formula  symmetry  method  energy above hull [meV/atom]  cohesive energy [eV/atom]  density [g/cm³]  formation energy with spin-orbit coupling [eV/atom]
SrGeTeO$_6$  P$\bar{3}$1c, trigonal  r2SCAN  0.0  4.75  5.24  -1.965